Calculated properties

At the PBEsol level, La4IrRh3Au2 (space group Cm) (+0.75% uniaxial strain along [100]) shows a density of states within about 0.2 eV of the Fermi level of 0.659 states/eV per atom, an energy relative to the unstrained cell of 0.328 meV/atom and a uniaxial stress, positive in tension of 0.499 GPa.
According to r2SCAN+rVV10, lanthanum monophosphide (space group P63/mmc, no. 194) has a states at the Fermi level of 0.069 per eV per atom.
According to rMS-RPBEl, La2MgZnN (space group P4/mmm, no. 123) (external pressure of 1.5 GPa) has a calculated band gap of 0.0 eV.
At the r2SCAN+rVV10 level, C6H13Cl2CoN5O4 (space group P-1, no. 2) shows a mean electron mass of 14.00 electron masses.
According to r2SCAN, CaCoB14 (space group Imma) has an electron density of states mass of 0.70 m_e, an effective density of conduction states at 300 K of 1.5e+19 per cm³, a distance to the next conduction band of its spin of 0.25 eV, a hole mass of 2.4 m_e, a hole density of states mass of 3.4 m_e and an effective density of valence states at 300 K of 1.6e+20 per cm³.
At the r2SCAN+U level, SrLaCoRuO6 (space group Pc, no. 7) shows an energy above hull of 0.0 meV/atom and a density of 6.49 g/cm³.
According to PET-OMat-S (machine-learned potential), substitutional hafnium on the scandium site (Hf_Sc) in SrScSb (space group I4/mmm, no. 139) (1 out of 10) has a substitution energy of 0.9 eV.
According to r2SCAN, LuIn3C3 (space group P63/mmc, no. 194) has a volume of 16 Å³ per atom.
According to r2SCAN+rVV10 with HSE06 band edges, a ScOBr/GaS van der Waals heterostructure has an electron barrier from the lower sheet into the upper of 0.231 eV.
According to r2SCAN+rVV10, La3HfAs4 (space group Cmmm, no. 65) has a plasma frequency of 3.52 eV, a rms Fermi velocity of 7.04 ×10⁵ m/s, a resistivity times mean free path of 28.1 ×10⁻¹⁶ Ω m², a lowest plasma frequency of 3.48 eV, a highest plasma frequency of 3.59 eV and a resistivity times mean free path along best axis of 27.3 ×10⁻¹⁶ Ω m².
At the r2SCAN level, HoPd2Ge2 (space group I4/mmm, no. 139) shows a field gradient Vzz (Pd) of 1.89 ×10²¹ V/m², a field gradient's asymmetry (Pd) of 0.00, a quadrupole coupling size (Pd) of 30.2 MHz, a highest NQR line (Pd) of 9.07 MHz, a field gradient Vzz (Ge) of 4.01 ×10²¹ V/m² and a field gradient's asymmetry (Ge) of 0.00.
According to LDA, carbon disulphide (space group P42/mnm, no. 136) has a volume of 23 Å³ per atom.
At the PBEsol level, Au3BrI2 (space group Imm2, no. 44) shows a density of 8.152 g/cm³, a mean distance to the nearest neighbour of 2.617 Å, a lattice constant a of 4.517 Å, a lattice constant b of 11.81 Å, a lattice constant c of 7.058 Å and a mean distance from the Au site to its 4 nearest neighbours of 2.725 Å.
At the PBEsol level, YZrNO2 (space group I212121, no. 24) shows a lowest optical phonon at the zone centre (negative if imaginary) of -45.01 cm⁻¹, a mean electronic relative permittivity of 6.220 and a long-wavelength refractive index (mean over directions) of 2.494.
According to r2SCAN+rVV10, La2Fe2I (space group P63/mmc, no. 194) has a permittivity at 633 nm (ε1) of 5.1 and a permittivity at 633 nm (ε2) of 19.
According to r2SCAN+rVV10, Cu2ZnMnTe4 (space group I-42m, no. 121) has a sizes of spin moments (with spin-orbit coupling, Cu) of 0.16 μB, a sizes of spin moments (with spin-orbit coupling, Mn) of 4.07 μB and a net spin moment (with spin-orbit coupling) of 3.39 μB per formula unit.